DFT results

Sc2GaC (P63/mmc) was studied in PBE, where its density equals 4.10 g/cm³, its energy above competing phases equals 57 meV/atom, its cohesive energy equals 5.22 eV/atom and its states at Fermi level equals 0.63 per eV per atom.
SnSi7 (P-4m2) was studied in HSE06@PBE, where its calculated band gap equals 0.8 eV.
La3In (Pmmn) was studied in r2SCAN, where its net magnetic moment equals 0.0 μB per atom.
Within PBEsol, ordered Cs0.25K0.75Br (No. 221) is found to have a bulk modulus of 14 GPa.
The (110) surface of NbP (I41md) (3.5 Å film) was studied in PBEsol, where its work function equals 4.3 eV.
Within PBEsol+DMFT at 1200 K, tetragonal spinel MnV2O4 (No. 141) (double counting: following, kelvin: 1200) is found to have a magnetic ions' share of the states at the poorer edge of the gap by DMFT, taken as 0 if there is no gap or a wide band sets it of 86 %.
Within r²SCAN+U, HoCrWO6 (Pna21) is found to have a bulk modulus of 187 GPa.
Au3NbTe4 (P-43m) was studied in r2SCAN, where its formation energy equals -0.3 eV per atom.